First-principles data

WC predicts that Ag<sub>4</sub>Al (Immm, No. 71) (at p = 15 GPa) has an electronic DOS in a window of about ±0.2 eV centered on the Fermi energy of 0.228 states/eV per atom. LAK predicts that Nb<sub>3</sub>CN<sub>2</sub> (I4/mmm, No. 139) has an electronic DOS in a window of about ±0.2 eV centered on the Fermi energy of 0.459 states/eV per atom. LDA predicts that La<sub>3</sub>Zn<sub>2</sub> (Immm, No. 71) has an electronic DOS in a window of about ±0.2 eV centered on the Fermi energy of 1.340 states/eV per atom. PBEsol predicts that PdNiSn (P4<sub>2</sub>/mmc, No. 131) (in the CuNiSn lattice) has an electronic DOS in a window of about ±0.2 eV centered on the Fermi energy of 0.526 states/eV per atom and a largest local magnetic moment (spin contribution) of 0.000 Bohr magnetons. AM05 predicts that CuInSb (P4/nmm) has an electronic DOS in a window of about ±0.2 eV centered on the Fermi energy of 0.406 states/eV per atom. BLYP predicts that RhAg4 (I4/m) (+2.4% uniaxial strain along [001], other dimensions held) has an electronic DOS in a window of about ±0.2 eV centered on the Fermi energy of 0.528 states/eV per atom, an elastic strain energy of 3.849 meV atom⁻¹ and a longitudinal stress in uniaxial tension (+) or compression (−) of 2.526 GPa. HSE06 gives CaNi<sub>2</sub>AlAs (I-4m2, No. 119) an electronic DOS in a window of about ±0.2 eV centered on the Fermi energy of 0.331 states/eV per atom. LDA (VWN) gives Au<sub>2</sub>CuAl (P4/mmm, No. 123) (in the Pt<sub>2</sub>CuAl lattice) an electronic DOS in a window of about ±0.2 eV centered on the Fermi energy of 0.280 states/eV per atom and a ⟨v<sub>F</sub>⟩ of 10.93 10⁵ m/s.